Simulation summary

We ran DFT (r2SCAN) on tetragonal Ti3IrO (space group #140) (remark: In frozen waves, with the same functional and other k-points, the mode nearest to the one at 3 cm⁻¹ lies at 26i, so that frequency is doubtful) and found that its per cent change in a-axis length for a unit-cell volume change of 1 per cent is 0.34 and its percent change in lattice parameter c per 1% change in volume is 0.32. When tetragonal CuPN2 (space group #122) is calculated with DFT (r2SCAN), the per cent change in a-axis length for a unit-cell volume change of 1 per cent is 0.39 and the percent change in lattice parameter c per 1% change in volume is 0.22. When trigonal YAl2Ge2 (space group #164) is calculated with DFT (r2SCAN), the per cent change in a-axis length for a unit-cell volume change of 1 per cent is 0.36 and the percent change in lattice parameter c per 1% change in volume is 0.28. We ran r2SCAN+rVV10 on monoclinic InAsS (space group #11) and found that its per cent change in a-axis length for a unit-cell volume change of 1 per cent is 0.49, its per cent change in b-axis length for a unit-cell volume change of 1 per cent is 0.29 and its percent change in lattice parameter c per 1% change in volume is 0.25.